Calculated properties

formula	space group	case	theory	mean atomic volume [A^3/atom]
cubic intermetallic MgPb₃	Pm3̄m	-	DFT (r2SCAN)	29
rhombohedral ScRh(BO₃)₂	R3̄	-	r2SCAN+rVV10	9
double perovskite Na₂LiAlH₆	-	-	DFT (r2SCAN)	10
CuAu-ordered InGaP2	P-4m2	+3% biaxial strain in the (001) plane	DFT-PBEsol	23
Na2Mg4Hg4Cd	Ibam	-	DFT (r2SCAN)	23
orthorhombic sodium palladium selenide Na₂PdSe₂	Cmc2₁	-	DFT (r2SCAN)	22
rhombohedral BeZnSeTe	R3m	biaxially strained by -2% in the (0001) plane	PET-MAD-S 1.6 (machine-learned potential)	22
orthorhombic rubidium lead fluoride RbPbF₃	Pnma	-	DFT (r2SCAN)	20